At the HSE06 hybrid DFT level, the Ga-Mg pair (Ga_{Hf}–Mg_{Hf}) in ordered Hf0.5Zr0.5O2 (space group Pc, monoclinic) (chemically ordered alloy) (remark: the host may rearrange around Ga_Hf–Mg_Hf(-1)) shows a transition level (−/3−) above E_v of 1.47 eV and a transition level (−/3−) below E_c of 4.12 eV.
According to HSE06 hybrid DFT, a vacant Zn site in ordered ZnTe0.5Se0.5 (space group Cm, monoclinic) (at (0, 0, 0), Wyckoff 2a) has a transition level (0/2−) above E_v of 0.35 eV and a transition level (0/2−) below E_c of 1.75 eV.